Computed values

O_Sb in tetragonal ordered Ga0.5Al0.5Sb (space group I-42d) was studied in r²SCAN+rVV10 with HSE06 band edges (remark: further charges may be stable), where its no. of unpaired electrons for defect charge +1 equals 0.00, its no. of unpaired electrons for defect charge -1 equals 0.00, its no. of unpaired electrons for defect charge -2 equals 1 and its no. of unpaired electrons for defect charge -3 equals 0.00.
Within r²SCAN with HSE06 band edges, N_O in triclinic KLi4NbO5 (space group P-1) (site 2i at 0.42 0.71 0.87) (remark: further charges may be stable) is found to have a no. of unpaired electrons for defect charge +3 of 0.00, a no. of unpaired electrons for defect charge +2 of 1, a no. of unpaired electrons for defect charge 0 of 1 and a no. of unpaired electrons for defect charge -1 of 0.00.
N on O's site in CaAu2O4 (space group I41/a) was studied in r²SCAN with HSE06 band edges, where its no. of unpaired electrons for defect charge +1 equals 0.00, its no. of unpaired electrons for defect charge 0 equals 1 and its no. of unpaired electrons for defect charge -1 equals 0.00.
Within r²SCAN with HSE06 band edges, Zr_La in rhombohedral perovskite lanthanum aluminate is found to have a no. of unpaired electrons for defect charge +1 of 0.00 and a no. of unpaired electrons for defect charge 0 of 1.
Ta_Zr in orthorhombic zirconia (ZrO2) (space group Pca21) was studied in r²SCAN with HSE06 band edges, where its no. of unpaired electrons for defect charge +1 equals 0.00, its no. of unpaired electrons for defect charge 0 equals 1 and its no. of unpaired electrons for defect charge -1 equals 2.
Within r²SCAN with HSE06 band edges, S_i in orthorhombic Mg2CdS3 (space group Fdd2) is found to have a no. of unpaired electrons for defect charge +2 of 0.00, a no. of unpaired electrons for defect charge +1 of 1, a no. of unpaired electrons for defect charge 0 of 0.00 and a no. of unpaired electrons for defect charge -2 of 0.00.
Within r²SCAN with HSE06 band edges, N_O in orthorhombic sodium gallate (NaGaO2) (space group Pna21) (site 4a at 0.11 0.16 0.44) is found to have a no. of unpaired electrons for defect charge +1 of 2, a no. of unpaired electrons for defect charge 0 of 1 and a no. of unpaired electrons for defect charge -1 of 0.00.
Within r²SCAN with HSE06 band edges, V_In in tetragonal indium monoxide (InO) (space group I4/mmm) (remark: further charges may be stable) is found to have a no. of unpaired electrons for defect charge +1 of 0.00, a no. of unpaired electrons for defect charge -1 of 0.00 and a no. of unpaired electrons for defect charge -2 of 1.
Mg_La in orthorhombic LaMg2NbN4 (space group Pmn21) was studied in r²SCAN with HSE06 band edges (remark: further charges may be stable), where its no. of unpaired electrons for defect charge 0 equals 1 and its no. of unpaired electrons for defect charge -1 equals 0.00.
Within r²SCAN with HSE06 band edges, V_Ba in post-aragonite barium carbonate is found to have a no. of unpaired electrons for defect charge 0 of 0.00, a no. of unpaired electrons for defect charge -1 of 1 and a no. of unpaired electrons for defect charge -2 of 0.00.
Cl_O in delafossite YCuO2 (space group R-3m) was studied in r²SCAN with HSE06 band edges (remark: further charges may be stable), where its no. of unpaired electrons for defect charge +1 equals 0.00, its no. of unpaired electrons for defect charge 0 equals 1 and its no. of unpaired electrons for defect charge -1 equals 0.00.
Within r²SCAN+rVV10 with HSE06 band edges, H_i in orthorhombic Rb2AgNbS4 (space group Fddd) is found to have a no. of unpaired electrons for defect charge +1 of 0.00, a no. of unpaired electrons for defect charge 0 of 1 and a no. of unpaired electrons for defect charge -1 of 0.00.
Sn_In in monoclinic Ag2ZnIn2S5 (space group Cm) (site 2a at 0.6 0 0.61) was studied in r²SCAN with HSE06 band edges (remark: further charges may be stable), where its no. of unpaired electrons for defect charge +1 equals 0.00 and its no. of unpaired electrons for defect charge 0 equals 1.
Within r²SCAN with HSE06 band edges, Zr_Y in orthorhombic Y3ScO6 (space group Cmc21) (site 8b at 0.2 0.39 0.05) is found to have a no. of unpaired electrons for defect charge +1 of 0.00, a no. of unpaired electrons for defect charge 0 of 1 and a no. of unpaired electrons for defect charge -1 of 0.00.
Within r²SCAN with HSE06 band edges, Si_N in monoclinic lithium boron nitride (site 4e at 0.49 0.2 0.13) (remark: further charges may be stable) is found to have a no. of unpaired electrons for defect charge +3 of 0.00, a no. of unpaired electrons for defect charge +1 of 0.00, a no. of unpaired electrons for defect charge 0 of 1 and a no. of unpaired electrons for defect charge -1 of 0.00.
Within r²SCAN with HSE06 band edges, Sc on Cu's site in 2H-CuScO2 (space group P63/mmc) (remark: further charges may be stable) is found to have a no. of unpaired electrons for defect charge +2 of 0.00, a no. of unpaired electrons for defect charge +1 of 1, a no. of unpaired electrons for defect charge 0 of 0.00, a no. of unpaired electrons for defect charge -1 of 1, a no. of unpaired electrons for defect charge -2 of 0.00 and a no. of unpaired electrons for defect charge -4 of 0.00.
Within r²SCAN with HSE06 band edges, Li on Zn's site in Zn2GaPN4 (space group I-4) (site 2c at 0 0.5 0.25) (remark: further charges may be stable) is found to have a no. of unpaired electrons for defect charge 0 of 1 and a no. of unpaired electrons for defect charge -1 of 0.00.
Within r²SCAN with HSE06 band edges, Cl on O's site in Bi4Ti3O12 (space group Pc) (site 2a at 0.22 0.3 0.19) (remark: further charges may be stable) is found to have a no. of unpaired electrons for defect charge +1 of 0.00 and a no. of unpaired electrons for defect charge 0 of 1.
Within r²SCAN with HSE06 band edges, Li_Mg in orthorhombic magnesium aluminate (MgAl2O4) (space group Cmcm) (remark: further charges may be stable) is found to have a no. of unpaired electrons for defect charge 0 of 1 and a no. of unpaired electrons for defect charge -1 of 0.00.
Within r²SCAN with HSE06 band edges, Sr_Ag in orthorhombic AgCu2PS4 (space group Pmn21) is found to have a no. of unpaired electrons for defect charge +1 of 0.00, a no. of unpaired electrons for defect charge 0 of 1 and a no. of unpaired electrons for defect charge -1 of 0.00.
N on O's site in C11H10O3 (space group P21) (site 2a at 0.21 1.0 0.91) was studied in r²SCAN+rVV10 with HSE06 band edges, where its no. of unpaired electrons for defect charge 0 equals 1 and its no. of unpaired electrons for defect charge -1 equals 0.00.
Within r²SCAN with HSE06 band edges, Si_i in trigonal ordered Ge0.5Si0.5O2 (space group P3121) is found to have a no. of unpaired electrons for defect charge +4 of 0.00, a no. of unpaired electrons for defect charge +3 of 1, a no. of unpaired electrons for defect charge +2 of 0.00 and a no. of unpaired electrons for defect charge +1 of 1.
V_B in tetragonal Ca2SiB2O7 (space group P-421m) was studied in r²SCAN with HSE06 band edges (remark: further charges may be stable), where its no. of unpaired electrons for defect charge +2 equals 1, its no. of unpaired electrons for defect charge +1 equals 2, its no. of unpaired electrons for defect charge 0 equals 1, its no. of unpaired electrons for defect charge -1 equals 0.00, its no. of unpaired electrons for defect charge -2 equals 1 and its no. of unpaired electrons for defect charge -3 equals 0.00.
Within r²SCAN with HSE06 band edges, N_O in kotoite (magnesium orthoborate) (site 4g at 0.25 0.68 0) is found to have a no. of unpaired electrons for defect charge 0 of 1 and a no. of unpaired electrons for defect charge -1 of 0.00.